calcio-olivine (Ca2SiO4) by r²SCAN => energy given off in reacting with ice 0.13 eV per molecule, mass that the first step takes up from ice 3.7 %